| Compound | Symmetry | Method | Cell volume [Å³] | Number of formula units Z |
|---|---|---|---|---|
| Ti4Fe3Co | Im-3m | EAM (force field) | 225.3 | 2 |
| TiMo | Cmmm | MACE-MPA-0 (machine-learned potential) | 63.94 | 2 |